Computed values

According to r2SCAN meta-GGA, HfZrPd2Cu2In2 in P-4m2 has a cell volume V of 135.8 Å³ and a number of formula units Z of 1.
According to r2SCAN meta-GGA, hexagonal NaCs2P in P63/mmc has a cell volume V of 314.5 Å³, a number of formula units Z of 2 and a volume per atom of 39.31 Å³.
At the r2SCAN meta-GGA level, monoclinic K4CO5 in Cm shows a cell volume V of 374.2 Å³ and a number of formula units Z of 2.
According to r2SCAN+U, triclinic VAl2MgO6 in P1 has a cell volume V (Z = 1) of 91.80 Å³ and a volume per atom of 9.180 Å³.
At the PET-OMat-S+D3(BJ) (machine-learned potential) level, BaNb2V2O11 in R-3m shows a cell volume V (hexagonal axes, 48 atoms) of 778.3 Å³.
At the PET-OMAD-S (machine-learned potential) level, orthorhombic Cd2Cu2KCsS4 in Cmm2 shows a cell volume V of 497.7 Å³ and a number of formula units Z of 2.
According to r2SCAN meta-GGA, hexagonal Ni2Pr2I in P63/mmc has a cell volume V (Z = 2) of 254.3 Å³.
At the r2SCAN meta-GGA level, CsCl-type AlGd in Pm-3m shows a cell volume V (2 atoms) of 48.00 Å³ and a volume per atom of 24.00 Å³.
According to rVV10, rhombohedral CrCl3 has a cell volume V (hexagonal axes) of 535.4 Å³ and a number of formula units Z of 6.
At the r2SCAN+rVV10 level, orthorhombic GaSmSb2 in C2221 shows a cell volume V of 413.0 Å³ and a number of formula units Z of 4.
According to r2SCAN meta-GGA, monoclinic Nb2Cu2TlRb3O2Te6 in P21 has a cell volume V of 1077 Å³ and a number of atoms in the cell of 32.
At the r2SCAN+rVV10 level, orthorhombic Al4InSb5 in Imm2 shows a cell volume V of 603.8 Å³ and a number of formula units Z of 2.
At the MACE-MPA-0 (machine-learned potential) level, monoclinic Al2Ga2La3Cl in Cm shows a cell volume V of 793.3 Å³ and a number of formula units Z of 4.
At the Tersoff (force field) level, wurtzite GaN shows a cell volume V (4 atoms) of 45.52 Å³ and a volume per atom of 11.38 Å³.
At the HSE06 hybrid DFT level, monoclinic Al3WTi2 in P2/m shows a cell volume V of 93.56 Å³ and a number of atoms in the cell of 6.
According to r2SCAN meta-GGA, cubic CuNiLa2 in Fm-3m has a cell volume V (Z = 4) of 370.1 Å³.
At the GFN1-xTB (tight binding) level, monoclinic SnSi11 in C2 shows a cell volume V (Z = 2) of 542.3 Å³ and a volume per atom of 22.60 Å³.
At the r2SCAN meta-GGA level, monoclinic CdCa5O6 in C2/m shows a cell volume V of 326.9 Å³, a number of formula units Z of 2 and a volume per atom of 13.62 Å³.
According to r2SCAN meta-GGA, tetragonal LaCaBC2 in I4mm has a cell volume V of 166.0 Å³ and a number of atoms in the cell of 10.
According to PET-OMat-S (machine-learned potential), monoclinic CaSr2BaS4 in P2/m has a cell volume V of 226.3 Å³, a number of formula units Z of 1 and a volume per atom of 28.28 Å³.
At the r2SCAN meta-GGA level, Sr2CoPd3Ga4 in P-4m2 shows a cell volume V (Z = 1) of 196.3 Å³.
At the r2SCAN+rVV10 level, hexagonal GeSiAs2 in P63/mmc shows a cell volume V of 373.3 Å³ and a number of atoms in the cell of 16.
According to SevenNet-0 (machine-learned potential), ZrAg5O3 in P31m has a cell volume V (9 atoms) of 143.1 Å³.
At the GGA-PBEsol level, rhombohedral Ni6W7 in R-3m shows a cell volume V (hexagonal axes, 39 atoms) of 508.7 Å³.
According to r2SCAN+rVV10, Cd in Fm-3m has a cell volume V of 84.60 Å³ and a number of atoms in the cell of 4.
At the r2SCAN meta-GGA level, tetragonal Ca5OSe4 in I-4m2 shows a cell volume V (Z = 2) of 593.7 Å³.
According to r2SCAN meta-GGA, orthorhombic PtK2Sb2 in Cmcm has a cell volume V of 653.2 Å³ and a number of formula units Z of 4.
At the r2SCAN+U level, monoclinic ScNiLa2O6 in P21/c shows a cell volume V (20 atoms) of 247.2 Å³.
At the r2SCAN+rVV10+SOC level, monoclinic Ca4As2ClBr in P2/m shows a cell volume V of 216.1 Å³, a number of formula units Z of 1 and a volume per atom of 27.01 Å³.
At the r2SCAN meta-GGA level, hexagonal Ni3Sc7 in P63mc shows a cell volume V of 398.8 Å³, a number of atoms in the cell of 20 and a volume per atom of 19.94 Å³.
At the r2SCAN meta-GGA level, orthorhombic WMg3N4 in Pmn21 shows a cell volume V of 205.0 Å³ and a number of atoms in the cell of 16.
According to r2SCAN meta-GGA, monoclinic Tl2Li2SiO4 in P21 has a cell volume V of 283.3 Å³ and a number of formula units Z of 2.